Formula  Space group  Theory  Result
MgHf₂Pt₄Zn  R3̄m, No. 166  MACE-MPA-0 (machine-learned potential)  unit cell volume (hexagonal axes, 24 atoms) 406.0 Å³; volume per atom 16.92 Å³
C₈H₈OSe₂  P1̄, No. 2  r2SCAN+D3(BJ)  unit cell volume (Z = 2) 409.5 Å³
AgCu₂VSe₄  P4̄2m, No. 111  DFT (r2SCAN)  unit cell volume (Z = 1) 191.6 Å³
chalcopyrite zinc tin diphosphide  -  DFT (PBEsol)  unit cell volume 356.8 Å³; number of formula units Z 4; volume per atom 22.30 Å³
SnZnSe₂  R3̄m, No. 166  MACE-MPA-0 (machine-learned potential)  unit cell volume (hexagonal axes) 280.2 Å³; number of formula units Z 3; volume per atom 23.35 Å³
CsNbS₃  Cmc2₁, No. 36  r2SCAN+rVV10  unit cell volume (Z = 4) 553.8 Å³; volume per atom 27.69 Å³
TaAlSi  Fdd2, No. 43  optB88-vdW  unit cell volume (24 atoms) 377.4 Å³; volume per atom 15.73 Å³
TiCr2  Fd-3m  DFT (r2SCAN)  unit cell volume (24 atoms) 317.6 Å³
AlInPAs  Cm, No. 8  GFN1-xTB (tight binding)  unit cell volume 189.5 Å³; number of formula units Z 2
Co3PdNi3  I4mm  DFT (r2SCAN)  unit cell volume (Z = 2) 158.6 Å³; volume per atom 11.33 Å³
TcClF₃  P2₁/c, No. 14  r2SCAN+rVV10  unit cell volume 336.8 Å³; number of formula units Z 4
α-SnS  Pnma  DFT-LDA  unit cell volume 185.7 Å³; number of atoms in the cell 8